* HfVW2 (Cmmm): r2SCAN cell volume V 130.7 Å³, number of atoms in the cell 8, volume per atom 16.33 Å³
* InGaN2 (P-4m2): PBEsol cell volume V 53.24 Å³, number of formula units Z 1
* La₂Nb₃O₉ (No. 74): PBEsol cell volume V 759.4 Å³, number of atoms in the cell 56
* CdRuP₂ (No. 160): PBEsol cell volume V (hexagonal axes) 243.7 Å³, number of atoms in the cell 12
* Ca₃LaY₂Se₂S₃I₂ (No. 160): r²SCAN+rVV10 cell volume V (hexagonal axes) 1040 Å³, number of atoms in the cell 39
* Sr₂HfPbO₆ (No. 25): MACE-MPA-0 (machine-learned potential) cell volume V 150.8 Å³, number of formula units Z 1, volume per atom 15.08 Å³
* Cs₂AgSbSe₄ (No. 2): r²SCAN+rVV10 cell volume V (Z = 2) 548.0 Å³
* YSeF (P-6m2): LDA cell volume V (3 atoms) 51.60 Å³
* MgTiN₂ (No. 122): r²SCAN+rVV10 cell volume V 198.6 Å³, number of formula units Z 4
* Mn₂Fe₃Pd (No. 12): PBEsol (remark: doubtful) cell volume V 136.4 Å³, number of atoms in the cell 12, volume per atom 11.37 Å³
* Ag2ClBr (P4/nmm): PET-MAD-S 1.6 (machine-learned potential) cell volume V (8 atoms) 183.5 Å³, volume per atom 22.93 Å³
* GaOF (No. 92): r2SCAN cell volume V (12 atoms) 133.7 Å³